Q: What does r2SCAN give for CsVF6 (R-3m)?
A: The E(VB) − E(VB−1) is 0.00 eV.

Task: estimate the r2SCAN result for double perovskite Sr2GdRuO6 (at 600 K).
Answer: upper cut-off frequency enclosing 50% of the integrated spectral thermal conductivity κ(ω) 58 cm^-1 and upper cut-off frequency enclosing 90% of the integrated spectral thermal conductivity κ(ω) 173 cm^-1

Q: What does r²SCAN with HSE06 band edges give for a Pb(Bi) center in Bi14Mo5O36 (C2, no. 5) (site 4c at 0.24 0.0 0.81, in the growth that favours it most)?
A: The defect formation energy at mid-gap is 0.35 eV.

Q: What does r2SCAN give for Ta6MoFe (I4/mmm, no. 139)?
A: The formation energy per atom is -0.05 eV/atom.

Task: estimate the r2SCAN result for Tl3Np2TiS6 (C2/m, no. 12).
Answer: density-of-states mass of conduction electrons 1.5 m₀, effective conduction band density of states (300 K) 4.8e+19 cm⁻³, E(next same-spin CB) − E(lowest CB) 0.10 eV, E_CBM(opposite spin) − E_CBM 0.41 eV, mh 2.2 m₀ and valence band DOS mass 1.8 m₀

Task: estimate the r2SCAN result for ThFe4P12 (Im-3, no. 204) (at 600 K).
Answer: phonon frequency below which 50% of the heat is carried for a grain size of 100 nm 191 cm^-1 and phonon frequency below which 90% of the heat is carried for a grain size of 100 nm 277 cm^-1

Q: What does r²SCAN+U give for Li2Ni3(P2O7)2 (P21/c, no. 14)?
A: The magnetization M is 0.00 Bohr magnetons per atom.

Q: What does r2SCAN give for CuNi3O6 (P-1) (remark: the magnetic order is undecided)?
A: The magnetization M is 0.10 Bohr magnetons per atom.

Q: What does r2SCAN give for Ru2RhGa3 (Cmmm, no. 65)?
A: The reflectance at 450 nm is 43 %, the reflectance at 550 nm is 41 %, the reflectance at 633 nm is 35 % and the reflectance at 650 nm is 35 %.

Q: What does r2SCAN give for Fe5Rh4Pd (P4/mmm, no. 123)?
A: The per-atom electron population of the occupied Fe(3d) states is 6.4, the mean energy of the filled iron 3d states measured from the Fermi level is -3.95 eV, the per-atom electron population of the occupied Rh(4d) states is 8.4, the mean energy of the filled rhodium 4d states measured from the Fermi level is -3.36 eV, the per-atom electron population of the occupied Pd(4d) states is 9.4 and the mean energy of the filled palladium 4d states measured from the Fermi level is -3.74 eV.

Q: What does r2SCAN give for La3ZnAl (Cmcm)?
A: The dNN(La–Zn) is 3.22 Å and the dNN(La–Al) is 3.24 Å.

Q: What does r²SCAN+rVV10 give for Ag(111) on CoSi2(111) (fluorite structure)?
A: The interfacial cleavage energy is 2.40 J/m², the effective work of adhesion min(W_sep, 2γ_metal) is 2.40 J/m², the contact angle (CA) is 21 ° and the separation between the metal and substrate slabs is 2.13 Å.

Task: estimate the r²SCAN+rVV10 result for Ca4InSnP2 (Amm2, no. 38).
Answer: Im ε_inter at ħω = 0.5 eV 42, Im ε_inter at ħω = 0.75 eV 13, Im ε_inter at ħω = 1 eV 13, Im ε_inter at ħω = 1.25 eV 9.7, Im ε_inter at ħω = 1.5 eV 12 and Im ε_inter at ħω = 2 eV 10

Q: What does r²SCAN+rVV10 give for the PdF4 (100)/LaGaO3 (110) interface?
A: The shortest nearest-neighbor distance across the interface is 1.90 Å.

Task: estimate the r2SCAN result for Au5Al2 (C2/c, no. 15).
Answer: (ρλ)_max (worst transport axis) 14.7 ×10⁻¹⁶ Ω m²

Task: estimate the r2SCAN result for SrCu3Ge2 (C2/m, no. 12).
Answer: zz component of the Sr electric-field-gradient tensor in its principal axis system -1.55 ×10²¹ V/m², ηQ(Sr) 0.35, abs(CQ) for Sr 11.4 MHz and Sr NQR frequency ν_NQR (highest line) 1.89 MHz